DFT results

When ScNi₂Ga in P6₃/mmc, hexagonal is calculated with DFT (r2SCAN), the EFG V_zz (Sc) is -2.47 ×10²¹ V/m², the η_Q(Sc) is 0.00, the magnitude of e²qQ/h at the Sc site is 13.2 MHz, the max. NQR freq. (Sc) is 2.82 MHz, the EFG V_zz (Ni) is -2.31 ×10²¹ V/m² and the η_Q(Ni) is 0.00.